rigid-ion Morse (force field) run on Al2MgO4 spinel (Fd-3m) finished: conventional cell volume = 525.9 Å³, number of formula units Z = 8
r2SCAN meta-GGA run on Li4Mg2GaAl (R3m) finished: conventional cell volume (hexagonal axes) = 422.9 Å³, number of atoms in the cell = 24
GFN1-xTB (tight binding) run on Bi2Te2Se (Cm) finished: conventional cell volume = 577.8 Å³, number of atoms in the cell = 20
DFT-LDA run on tetragonal Zn5S3Te2 (I4/mmm) finished: conventional cell volume = 374.7 Å³, number of formula units Z = 2